First-principles data

formula & space group & functional & result \\
\hline
Si$_2$GeO$_6$ & C2 & GGA-PBEsol & unit cell volume (Z = 2) 235.2 Å³ \\
Fe$_6$CoNi$_3$ & Amm2 & GGA-PBEsol & unit cell volume 215.7 Å³; number of formula units Z 2; volume per atom 10.79 Å³ \\